compound, space group, method, remark, magnetic moment [μB/formula unit]
Ca48Ge7O64Sn, Fm-3m, r²SCAN, -, 0.00
Mn6CuZnN2, P4/mmm, LDA, doubtful; another spin order may be lower, 6.02
Ir2O5Sr2, P4/mmm, PBE, another spin order may be lower, 1.48
NiCo3O4, Pm-3m, r2SCAN+U, -, 0.00